[DFT-r2SCAN] orthorhombic In2STe2 [Imm2, no. 44]: unit cell volume = 340.4 Å³, number of formula units Z = 2
[DFT-PBEsol] AgCuAl [Fmmm]: unit cell volume (24 atoms) = 361.9 Å³
[r²SCAN+rVV10] monoclinic Cd2P3I [C2/c, no. 15]: unit cell volume (Z = 4) = 571.4 Å³
[SevenNet-0 (machine-learned potential)] rhombohedral ScTaC2 [R-3m, no. 166]: unit cell volume (hexagonal axes, 12 atoms) = 144.7 Å³, volume per atom = 12.06 Å³
[DFT-PBEsol] orthorhombic Mg3SSeTe [Imm2, no. 44]: unit cell volume = 324.3 Å³, number of atoms in the cell = 12
[DFT-r2SCAN] orthorhombic perovskite NdVO3: unit cell volume = 236.2 Å³, number of atoms in the cell = 20, volume per atom = 11.81 Å³
[r²SCAN+rVV10] cubic ZrRh3B [Pm-3m, no. 221]: unit cell volume (Z = 1) = 68.90 Å³
[r²SCAN+rVV10] orthorhombic MgPdAl [Imma, no. 74]: unit cell volume = 197.0 Å³, number of formula units Z = 4
[r²SCAN+U] cubic MnTc2O4 [Fd-3m, no. 227]: unit cell volume (Z = 8) = 653.5 Å³
[DFT-PBEsol] tetragonal ReMoO6 [P4mm, no. 99]: unit cell volume = 108.0 Å³, number of formula units Z = 1, volume per atom = 13.50 Å³
[DFT-PBEsol] tetragonal Ba2FeNbO6 [P4/mmm, no. 123] (remark: not the ground state): unit cell volume = 131.7 Å³, number of atoms in the cell = 10
[DFT-r2SCAN] ilmenite-type CdGeO3: unit cell volume (hexagonal axes) = 342.5 Å³, number of atoms in the cell = 30
[DFT-r2SCAN] monoclinic SrSnGeO5 [C2/c, no. 15]: unit cell volume (Z = 4) = 434.2 Å³
[SevenNet-0 (machine-learned potential)] GaAl4Sb3As2 [R3m]: unit cell volume (hexagonal axes, 30 atoms) = 825.5 Å³, volume per atom = 27.52 Å³
[r²SCAN+D4] fluorite-type Al2Cu: unit cell volume (Z = 4) = 186.3 Å³, volume per atom = 15.53 Å³
[DFT-r2SCAN] hexagonal Ti2SbN [P6_3/mmc, no. 194]: unit cell volume (8 atoms) = 116.0 Å³
[DFT-r2SCAN] Tl2AlCr2S6 [C2/m]: unit cell volume = 470.4 Å³, number of formula units Z = 2
[DFT-r2SCAN] LuAlB4 [Cmmm]: unit cell volume = 234.7 Å³, number of atoms in the cell = 24
[r²SCAN+rVV10] triclinic C19H16F4O [P-1, no. 2]: unit cell volume (80 atoms) = 763.2 Å³, volume per atom = 9.540 Å³
[PBE0-1/3] tetragonal K2MgSnS4 [I-42m, no. 121]: unit cell volume (16 atoms) = 402.9 Å³
[DFT-r2SCAN] orthorhombic Mo2Cr [Cmcm, no. 63]: unit cell volume = 173.9 Å³, number of atoms in the cell = 12
[SevenNet-l3i5 (machine-learned potential)] monoclinic SrSbO3 [C2/m, no. 12]: unit cell volume (20 atoms) = 295.6 Å³
[DFT (LDA)] tetragonal MgZn2O3 [I-4m2, no. 119]: unit cell volume (Z = 2) = 139.0 Å³
[r²SCAN+U] triclinic LiY7Cu15TaO32 [P1, no. 1]: unit cell volume (56 atoms) = 598.6 Å³
[PBEsol+D3(BJ)] monoclinic AgCuAlGaSe4 [Pm, no. 6]: unit cell volume (8 atoms) = 181.2 Å³, volume per atom = 22.65 Å³
[PET-OMAD-S+D3(BJ) (machine-learned potential)] cubic RbBH4 [F-43m, no. 216]: unit cell volume (24 atoms) = 301.4 Å³, volume per atom = 12.56 Å³
[DFT-PBEsol] trigonal AgTlSnF6 [P312, no. 149]: unit cell volume = 173.2 Å³, number of formula units Z = 1
[PBE+U] monoclinic CuLaO2 [C2/m, no. 12]: unit cell volume (8 atoms) = 148.1 Å³
[DFT-PBEsol] chalcopyrite AgAlS2 [I-42d, no. 122]: unit cell volume = 331.8 Å³, number of atoms in the cell = 16
[r²SCAN+rVV10] monoclinic Cs2FeSbSe5 [C2/m, no. 12]: unit cell volume = 1268 Å³, number of formula units Z = 4
[SOGGA] L10 MnPd [P4/mmm, no. 123]: unit cell volume (Z = 1) = 27.59 Å³
[HSE06+D3] Zr2TiS3Se3 [R3]: unit cell volume (hexagonal axes) = 628.3 Å³, number of formula units Z = 3